At the r2SCAN level, Sr$_{2}$Ba$_{3}$Si$_{2}$N$_{6}$ [No. 15] shows a highest longitudinal-optic (LO) polar mode frequency of 853 cm^-1.